DFT results

DFT (r2SCAN) predicts that Be₄SiGe (R-3m) has a unit cell volume (hexagonal axes) of 226.3 Å³ and a number of formula units Z of 3. HISS gives Al₃CuRh₂ (P2/m) a unit cell volume (6 atoms) of 78.54 Å³. DFT (r2SCAN) predicts that PdLa₅Te₄ (I4/m) has a unit cell volume of 665.4 Å³ and a number of atoms in the cell of 20. r2SCAN+rVV10 gives NaCs₂SbS₄ (Fddd) a unit cell volume of 2188 Å³ and a number of atoms in the cell of 64. DFT (PBEsol) predicts that fluorite-type PtAl2 (Fm-3m) has a unit cell volume of 205.9 Å³, a number of atoms in the cell of 12 and a volume per atom of 17.16 Å³. DFT (PBE) gives Al₁₂Co₁₆Mg (I-43m) a unit cell volume of 720.9 Å³ and a number of atoms in the cell of 58. revPBE predicts that InAgNi (P3m1) has a unit cell volume of 209.2 Å³, a number of formula units Z of 4 and a volume per atom of 17.44 Å³. DFT (r2SCAN) predicts that Mn2Co2Zn (P4/m) has a unit cell volume (10 atoms) of 123.1 Å³. r2SCAN+U predicts that CrF3 (R-3c) has a unit cell volume (hexagonal axes) of 278.6 Å³, a number of formula units Z of 6 and a volume per atom of 11.61 Å³. hybrid DFT (HSE06) gives PtRhLaSi₂ (P4/nmm) a unit cell volume of 176.8 Å³ and a number of atoms in the cell of 10. hybrid DFT (HSE06) predicts that Sn₈Co₄Rh₄SrBa₃ (I4mm) has a unit cell volume of 869.2 Å³ and a number of atoms in the cell of 40. DFT (PBE) gives V3CrP3 (C2/m) a unit cell volume of 360.4 Å³, a number of atoms in the cell of 28 and a volume per atom of 12.87 Å³.